First-principles data

hexagonal potassium arsenide K3As [P63/mmc]
functional: r2SCAN with spin–orbit coupling
remark: The undoped crystal's own electrons and holes change the coefficient by 10 μV/K or more up to 10¹⁹ per cm³ at 600 K and up to 10²⁰ at 900 K, and the second set's often at heavier doping and lower temperature too. Those values, of which some even have their sign reversed, hang on the gap, and on giving electrons and holes the same relaxation time. r2SCAN usually makes a gap too narrow. HSE06 gives these bands a gap of 0.71 eV; The holes are so heavy that they may hop rather than move in bands, which the calculation assumes
undoped Seebeck coefficient (a, 600 K): -351 μV/K
undoped Seebeck coefficient (a, 900 K): -235 μV/K
undoped Seebeck coefficient (c, 600 K): -349 μV/K
undoped Seebeck coefficient (c, 900 K): -234 μV/K

rhombohedral ordered Hg0.2Cd0.8Se [R3m]
functional: r2SCAN with spin–orbit coupling
remark: The undoped crystal's own electrons and holes change the coefficient by 10 μV/K or more up to 10¹⁸ per cm³ at 600 K and up to 10¹⁹ at 900 K, and the second set's often at heavier doping and lower temperature too. Those values, of which some even have their sign reversed, hang on the gap, and on giving electrons and holes the same relaxation time. r2SCAN usually makes a gap too narrow. HSE06 gives these bands a gap of 0.86 eV
undoped Seebeck coefficient (300 K): -594 μV/K
undoped Seebeck coefficient (600 K): -318 μV/K
undoped Seebeck coefficient (900 K): -224 μV/K

trigonal WMo2Se4S2 [P3m1]
functional: HSE06 with spin–orbit coupling
undoped Seebeck coefficient (600 K): -436 μV/K
undoped Seebeck coefficient (900 K): -293 μV/K

monoclinic Cu2In2Te3S [C2]
functional: HSE06 with spin–orbit coupling
undoped Seebeck coefficient (600 K): -461 μV/K
undoped Seebeck coefficient (900 K): -308 μV/K

tetragonal Sr6N2Te3 [I4/mmm]
functional: r2SCAN with spin–orbit coupling
remark: The undoped crystal's own electrons and holes change the coefficient by 10 μV/K or more up to 10¹⁸ per cm³ at 900 K, and the second set's often at heavier doping and lower temperature too. Those values hang on the gap, and on giving electrons and holes the same relaxation time. r2SCAN usually makes a gap too narrow. HSE06 gives these bands a gap of 1.59 eV
undoped Seebeck coefficient (600 K): -304 μV/K
undoped Seebeck coefficient (900 K): -268 μV/K

hexagonal tantalum nitride TaN [P-62m]
functional: r2SCAN with spin–orbit coupling
remark: The undoped crystal's own electrons and holes change the coefficient by 10 μV/K or more up to 10²⁰ per cm³ at 300 K, up to 10²¹ at 600 K and up to 10²¹ at 900 K, and the second set's often at heavier doping and lower temperature too. Those values, of which some even have their sign reversed, hang on the overlap, and on giving electrons and holes the same relaxation time. r2SCAN can close a real gap. HSE06 gives these bands no gap
undoped Seebeck coefficient (300 K): -1 μV/K
undoped Seebeck coefficient (600 K): -2 μV/K
undoped Seebeck coefficient (900 K): -3 μV/K

Cu2CdGeTe3S [Cm]
functional: HSE06 with spin–orbit coupling
undoped Seebeck coefficient (600 K): -180 μV/K
undoped Seebeck coefficient (900 K): -139 μV/K

orthorhombic RuB2
functional: r2SCAN with spin–orbit coupling
remark: The undoped crystal's own electrons and holes change the coefficient by 10 μV/K or more up to 10²¹ per cm³ at 300 K, up to 10²¹ at 600 K and up to 10²¹ at 900 K, and the second set's often at heavier doping and lower temperature too. Those values, of which some even have their sign reversed, hang on the overlap, and on giving electrons and holes the same relaxation time. r2SCAN can close a real gap. HSE06 gives these bands no gap
undoped Seebeck coefficient (a, 300 K): 3 μV/K
undoped Seebeck coefficient (a, 600 K): 6 μV/K
undoped Seebeck coefficient (a, 900 K): 8 μV/K
undoped Seebeck coefficient (b, 300 K): 3 μV/K
undoped Seebeck coefficient (b, 600 K): 4 μV/K
undoped Seebeck coefficient (b, 900 K): 5 μV/K

monoclinic sodium palladium fluoride Na2PdF4 [P21/c]
functional: r2SCAN with spin–orbit coupling
undoped Seebeck coefficient (best conducting, 900 K): 1023 μV/K
undoped Seebeck coefficient (second, 900 K): -992 μV/K

monoclinic ordered Bi2Te0.5S2.5 [C2/m]
functional: HSE06 with spin–orbit coupling
undoped Seebeck coefficient (third, 300 K): 685 μV/K
undoped Seebeck coefficient (third, 600 K): 452 μV/K
undoped Seebeck coefficient (third, 900 K): 365 μV/K

PtSnSe4 [C2/m]
functional: r2SCAN with spin–orbit coupling
remark: The undoped crystal's own electrons and holes change the coefficient by 10 μV/K or more up to 10¹⁹ per cm³ at 900 K, and the second set's often at heavier doping and lower temperature too. Those values hang on the gap, and on giving electrons and holes the same relaxation time. r2SCAN usually makes a gap too narrow. HSE06 gives these bands a gap of 0.99 eV
undoped Seebeck coefficient (600 K): 64 μV/K
undoped Seebeck coefficient (900 K): 48 μV/K

monoclinic magnesium scandium niobium nitride Mg2ScNbN4 [P2/m]
functional: HSE06 with spin–orbit coupling
undoped Seebeck coefficient (best conducting, 600 K): -382 μV/K
undoped Seebeck coefficient (best conducting, 900 K): -324 μV/K
undoped Seebeck coefficient (second, 600 K): -458 μV/K
undoped Seebeck coefficient (second, 900 K): -310 μV/K
undoped Seebeck coefficient (third, 600 K): 332 μV/K
undoped Seebeck coefficient (third, 900 K): 362 μV/K